NbVO4 in I41md
functional: r2SCAN+U shifted to the HSE06 gap
refractive index at long wavelengths: 2.41
electronic permittivity: 5.79
refractive index at 589 nm: 2.61
birefringence at long wavelengths: 0.017
birefringence at 589 nm: 0.072
onset of direct absorption at 1 per μm: 2.44 eV

InS in P-6m2
functional: r2SCAN+rVV10 shifted to the HSE06 gap
refractive index at long wavelengths: 2.57
electronic permittivity: 6.59
refractive index at 589 nm: 2.78
birefringence at long wavelengths: 0.131
birefringence at 589 nm: 0.227
onset of direct absorption at 1 per μm: 1.74 eV

cubic NaTl2AsF6 in Fm-3m
functional: r2SCAN shifted to the HSE06 gap
refractive index at long wavelengths: 1.80
electronic permittivity: 3.25
refractive index at 589 nm: 1.84
Abbe number: 31
onset of direct absorption at 1 per μm: 4.92 eV
calculated onset above band gap: 0.02 eV

cubic ordered ZnSe0.25S0.75 in P-43m
functional: r2SCAN shifted to the HSE06 gap
refractive index at long wavelengths: 2.33
electronic permittivity: 5.42
refractive index at 589 nm: 2.43
Abbe number: 17
onset of direct absorption at 1 per μm: 3.06 eV
calculated onset above band gap: 0.02 eV

orthorhombic Cu2MgSiSe2S2 in Fmm2
functional: r2SCAN shifted to the HSE06 gap
refractive index at long wavelengths: 2.49
electronic permittivity: 6.20
refractive index at 589 nm: 2.66
birefringence at long wavelengths: 0.107
birefringence at 589 nm: 0.136
onset of direct absorption at 1 per μm: 2.51 eV

cubic VFeCoBe intermetallic in F-43m
functional: r2SCAN shifted to the HSE06 gap
refractive index at long wavelengths: 5.57
electronic permittivity: 31.0
refractive index at 589 nm: 6.54
onset of direct absorption at 1 per μm: 1.21 eV
calculated onset above band gap: 0.00 eV
onset of direct absorption at 10 per μm: 1.30 eV

monoclinic Cs2NaZrI6 (cesium sodium zirconium iodide) in C2/m
functional: r2SCAN+rVV10 shifted to the HSE06 gap
refractive index at long wavelengths: 1.97
electronic permittivity: 3.89
refractive index at 589 nm: 1.95
birefringence at long wavelengths: 0.026
birefringence at 589 nm: 0.110
onset of direct absorption at 1 per μm: 1.47 eV

orthorhombic Zr2O3 (zirconium oxide) in Pnma
functional: r2SCAN shifted to the HSE06 gap
refractive index at long wavelengths: 3.28
electronic permittivity: 10.8
refractive index at 589 nm: 3.77
birefringence at long wavelengths: 0.795
birefringence at 589 nm: 1.243
onset of direct absorption at 1 per μm: 1.28 eV